V3O7 (space group I4/mmm) was studied in r²SCAN (remark: the magnetic order is undecided), where its magnetic moment equals 0.99 μB/formula unit.
Within r²SCAN, V2GeC (space group P63/mmc) is found to have a net magnetic moment of 0.00 μB per formula unit.
Ti2MnOs (space group Fm-3m) was studied in r²SCAN (remark: doubtful), where its net magnetic moment per formula unit equals 0.72 μB.
FeIn4Si5 (space group P3m1) was studied in r²SCAN (remark: the magnetic order is undecided), where its magnetic moment per formula unit equals 0.08 μB.
NaCrVF6 (space group P42nm) was studied in PBE, where its net magnetic moment per formula unit equals 6.00 μB.
Sr2ZnAl7 (space group P4mm) was studied in r²SCAN, where its magnetic moment equals 0.00 μB/formula unit.
Within r²SCAN, Cs4Na4Ir2O9 (space group C2/m) is found to have a net magnetic moment of 0.00 μB/formula unit.
Within r²SCAN+U+rVV10, BiTiO3 (space group P-1) is found to have a total magnetic moment of 0.00 μB per formula unit.
Within rVV10, VZr3S7Se (space group P3m1) (remark: another spin order may be lower) is found to have a magnetic moment of 1.03 μB per formula unit.
Within optPBE-vdW, Mo2PtNiSi2 (space group F-43m) (remark: another spin order may be lower) is found to have a net moment of 1.29 μB/formula unit.
Li4Ru6Ga2Al5 (space group I4/mmm) was studied in r²SCAN, where its total magnetic moment per formula unit equals 0.00 μB.
LuMnO3 (space group P63cm) was studied in r²SCAN+U, where its total spin moment equals 1.33 μB/formula unit.